Simulation summary

crystal	space group	case	functional	atomic volume [Å3/atom]
ZrNbCu₂Sn₄	Cmm2	ordered P4mm structure	SevenNet-0 (machine-learned potential)	20.0